Calculated properties

Compound & Symmetry & Functional & Remark & Result & lab value \\
\hline
EuUO4 & Cmmm & r2SCAN meta-GGA & the magnetic order is undecided & total magnetic moment per atom 1.17 μB/atom & - \\
CaSn4Te5 & Immm & r2SCAN+rVV10 & - & d$_{NN}$(Ca–Te) 3.17 Å; d$_{NN}$(Sn–Te) 3.17 Å & - \\
La$_5$YP$_6$ & C2/m & r2SCAN+rVV10 & - & density of states at the Fermi level 0.024 per eV per atom & - \\
zinc-blende CdSe & F-43m & r2SCAN+rVV10 & - & enthalpy of formation -0.73 eV per atom & CdSe (α, P63mc): formation enthalpy = -139 kJ/mol, or -0.7203 eV/atom (298.15 K, from vapour pressure at 813-1013 K, Knudsen effusion) \\